{"formula": "cubic Bi2Cd2O7", "sg": "Fd-3m, cubic", "xc": "r²SCAN", "bulk modulus B_0 [GPa]": 133}
{"formula": "W5Ge3", "sg": "I4/mcm", "case": "neutral Ge vacancy, site 4a at 0 0 0.25, Ge-rich", "xc": "r²SCAN", "formation energy [eV]": -0.1}
{"formula": "tetragonal CrPd2Rh", "sg": "P4/mmm, tetragonal", "case": "on the lattice of CrNi2Rh", "xc": "PBEsol", "density of electronic states g(E) within roughly 0.2 eV on either side of the Fermi level [states/eV per atom]": 1.026, "average electron speed at the Fermi level [10⁵ m/s]": 3.440, "spin polarization near the Fermi level [%]": 44.56, "largest local magnetic moment (spin contribution) [μ_B]": 1.893}
{"formula": "orthorhombic BiMg2O2(PO4)", "sg": "Pnma, orthorhombic", "case": "antisite Bi on the Mg sublattice (Bi_Mg), site 4c at 0.41 0.25 0.8", "xc": "HSE06", "remark": "further charges may be stable", "(−1/+1) CTL above the VBM [eV]": 4.22, "(−1/+1) CTL below the CBM [eV]": 0.86}
{"formula": "orthorhombic Sc2SnSe4", "sg": "Cmcm, orthorhombic", "xc": "HSE06", "calculated E_g [eV]": 1.1}
{"formula": "tetragonal V5MoMn4", "sg": "P4/mmm, tetragonal", "xc": "r²SCAN", "resistivity–mean free path product along the worst axis [×10⁻¹⁶ Ω m²]": 130}
{"formula": "AgZn2GaS4", "sg": "I-42m", "case": "at 600 K", "xc": "r²SCAN", "lattice thermal conductivity κ_L of an individual 100 nm crystallite along the a axis [W m⁻¹ K⁻¹]": 1.4, "intragranular κ_lat along the b axis (grain size 100 nm) [W m⁻¹ K⁻¹]": 1.4, "κ_L along c in a single 100 nm grain [W m⁻¹ K⁻¹]": 1.3}
{"formula": "CaScO(BO3)", "sg": "Pnma", "xc": "r²SCAN", "Sc 3d orbital occupancy per atom": 1.2, "occupied Sc 3d band centre relative to the VBM [eV]": -2.44, "B 2p orbital occupancy per atom": 1.0, "occupied B 2p band centre relative to the VBM [eV]": -4.31, "O 2p orbital occupancy per atom": 5.1, "occupied O 2p band centre relative to the VBM [eV]": -2.36}
{"formula": "6H-perovskite Ba3CdRu2O9", "xc": "r²SCAN", "Ba 5p orbital occupancy per atom": 5.9, "occupied Ba 5p band centre relative to the VBM [eV]": -11.44, "Cd 4d orbital occupancy per atom": 9.9, "occupied Cd 4d band centre relative to the VBM [eV]": -7.02, "Ru 4d orbital occupancy per atom": 5.6, "occupied Ru 4d band centre relative to the VBM [eV]": -4.11}
{"formula": "monoclinic ordered Mg0.5Cd0.5Te0.75Se0.25", "sg": "C2, monoclinic", "case": "Cd vacancy defect (v_Cd)", "xc": "r²SCAN+rVV10 with HSE06 band edges", "remark": "further charges may be stable", "N_unpaired (q = +2)": 0.00, "N_unpaired (q = -1)": 1, "N_unpaired (q = -2)": 0.00}
{"formula": "tetragonal La2SeO", "sg": "P4/mmm, tetragonal", "xc": "PBEsol", "bulk modulus B_0 [GPa]": 93}
{"formula": "Ag2GaBO4", "sg": "I-4", "case": "Ga vacancy, in equilibrium with the phases into which the crystal would decompose", "xc": "r²SCAN with HSE06 band edges", "defect formation energy at the valence band maximum (q = -2) [eV]": 4.33, "defect formation energy at the valence band maximum (q = -3) [eV]": 6.59}
{"formula": "Ta4Rh5", "sg": "I4/mmm", "case": "(301) surface, ending in Ta over Ta2Rh5", "xc": "r²SCAN", "Δz of surface Ta (positive away from the slab center) [Å]": 0.08}
{"formula": "Sc4RhCu3", "sg": "Pmmm", "xc": "r²SCAN", "⟨V_Bader⟩(Sc) [Å3]": 11.2, "⟨V_Bader⟩(Rh) [Å3]": 25.2, "⟨V_Bader⟩(Cu) [Å3]": 21.6}
{"formula": "orthorhombic Cs2LiGaP2", "sg": "Ibam, orthorhombic", "xc": "r²SCAN+rVV10 shifted to the HSE06 gap", "n (E ∥ a, λ = 589 nm)": 2.88, "refractive index along the b axis at 589 nm": 2.74, "refractive index for 589 nm light polarised parallel to the c-axis": 3.04}
{"formula": "Zr5Te", "sg": "C2/m", "xc": "r²SCAN", "C46 [GPa]": -0.4}